{"formula": "marcasite-type ruthenium diphosphide", "case": "p-type carriers", "xc": "HSE06 + SOC", "peak τ-scaled power factor σS²/τ at 600 K under the constraint abs(S) ≥ 100 μV K⁻¹ [×10¹⁰ W/(m K² s)]": 49}
{"formula": "akimotoite (magnesium metasilicate)", "case": "n-type conduction", "xc": "HSE06 + SOC", "maximum power factor divided by relaxation time at 300 K [×10¹⁰ W/(m K² s)]": 2.6, "maximum power factor divided by relaxation time at 600 K [×10¹⁰ W/(m K² s)]": 7.3, "maximum power factor divided by relaxation time at 900 K [×10¹⁰ W/(m K² s)]": 13}
{"formula": "Ca1 O8 Sr2 V2", "sg": "R-3m", "case": "n-type conduction", "xc": "r2SCAN + SOC", "maximum power factor divided by relaxation time at 300 K [×10¹⁰ W/(m K² s)]": 15, "maximum power factor divided by relaxation time at 600 K [×10¹⁰ W/(m K² s)]": 20, "maximum power factor divided by relaxation time at 900 K [×10¹⁰ W/(m K² s)]": 21}
{"formula": "O12 W1 Y6", "sg": "R-3", "case": "n-type conduction", "xc": "r2SCAN + SOC", "remark": "The electrons are so heavy that they may hop rather than move in bands, which the calculation assumes", "maximum power factor divided by relaxation time at 300 K [×10¹⁰ W/(m K² s)]": 3.0, "maximum power factor divided by relaxation time at 600 K [×10¹⁰ W/(m K² s)]": 2.0, "maximum power factor divided by relaxation time at 900 K [×10¹⁰ W/(m K² s)]": 1.6}
{"formula": "ordered Mg0.5Cd0.5Te", "sg": "P3m1", "case": "p-type carriers", "xc": "HSE06 + SOC", "maximum power factor divided by relaxation time at 300 K [×10¹⁰ W/(m K² s)]": 7.8, "maximum power factor divided by relaxation time at 600 K [×10¹⁰ W/(m K² s)]": 20, "maximum power factor divided by relaxation time at 900 K [×10¹⁰ W/(m K² s)]": 34}
{"formula": "Ag1 Mg1 Te3 Y1", "sg": "P2_1/m", "case": "n-type conduction", "xc": "HSE06 + SOC", "maximum power factor divided by relaxation time at 300 K [×10¹⁰ W/(m K² s)]": 4.3, "maximum power factor divided by relaxation time at 600 K [×10¹⁰ W/(m K² s)]": 10, "maximum power factor divided by relaxation time at 900 K [×10¹⁰ W/(m K² s)]": 16}
{"formula": "tetragonal bismuth titanate", "case": "n-type conduction", "xc": "r2SCAN + SOC", "maximum power factor divided by relaxation time at 300 K [×10¹⁰ W/(m K² s)]": 4.5, "maximum power factor divided by relaxation time at 600 K [×10¹⁰ W/(m K² s)]": 16, "maximum power factor divided by relaxation time at 900 K [×10¹⁰ W/(m K² s)]": 29}
{"formula": "Ag1 S2 Sc1", "sg": "P-3m1", "case": "n-type conduction", "xc": "HSE06 + SOC", "maximum power factor divided by relaxation time at 300 K [×10¹⁰ W/(m K² s)]": 12, "maximum power factor divided by relaxation time at 600 K [×10¹⁰ W/(m K² s)]": 35, "maximum power factor divided by relaxation time at 900 K [×10¹⁰ W/(m K² s)]": 68}